DFT results

According to SevenNet-l3i5 (machine-learned potential), Zn₂VS₄ in I4̄ has a cell volume (Z = 2) of 301.0 Å³.
According to SevenNet-0 (machine-learned potential), Hf₂GeO₆ in Immm has a unit cell volume of 187.4 Å³ and a number of atoms in the cell of 18.